Simulation summary

At the r2SCAN+rVV10 level, P63/mcm Hf5Ge3(10-10) on P4/nmm SnO(001) (remark: this method failed a lab check: work of separation) shows a work of separation of 1.41 J/m2.
At the r2SCAN+rVV10 level, copper aluminum oxide (10-10) (P63/mmc) deposited on barium oxide (100) (Fm-3m) shows a work of separation of 0.49 J/m2, a closest atomic contact across the interface of 1.96 Å and a dipole-induced potential shift at the interface of 1.03 eV.